| Formula | Symmetry | Functional | Unit cell volume (14 atoms) [Å³] | Volume per atom [Å³] |
|---|---|---|---|---|
| CaTl2F4 | Pbam, orthorhombic | r²SCAN | 267.7 | 19.12 |